First-principles data

| compound | space group | method | result |
|---|---|---|---|
| SrNbO2Se | P4/mmm | PET-MAD-S 1.6 (machine-learned potential) | conventional cell volume 87.36 Å³; number of atoms in the cell 5 |
| Lu₃Se₄ | C2/m | r²SCAN+rVV10 | cell volume 346.8 Å³; number of formula units Z 2 |